Computed values

According to r2SCAN meta-GGA, AuPdCa4 (No. 15) has a bandgap calculated with spin–orbit coupling (SOC) of 0.00 eV.
At the r2SCAN meta-GGA level, AuPd9Te2 (No. 123) shows a bandgap calculated with spin–orbit coupling (SOC) of 0.00 eV.
According to HSE06 hybrid DFT, a random mixed crystal of AgGa0.633Al0.367O2 (No. 166) has a bandgap calculated with spin–orbit coupling (SOC) of 2.32 eV and a calculated band-gap bowing of -0.08 eV.
At the r2SCAN meta-GGA level, Au2Mg4Y (No. 136) shows a bandgap calculated with spin–orbit coupling (SOC) of 0.00 eV.
According to HSE06 hybrid DFT, BiTaS4 (C2/m) has a bandgap calculated with spin–orbit coupling (SOC) of 0.00 eV.
At the r2SCAN meta-GGA level, Pu3MgBa4O12 (No. 12) shows a bandgap calculated with spin–orbit coupling (SOC) of 0.48 eV.
According to HSE06 hybrid DFT, Pd3Te2 (R32) has a bandgap calculated with spin–orbit coupling (SOC) of 0.00 eV.
As measured, UN (Fm-3m) has a band gap of 0 eV (a metal, no gap). According to r2SCAN meta-GGA, UN (No. 166) has a bandgap calculated with spin–orbit coupling (SOC) of 0.00 eV.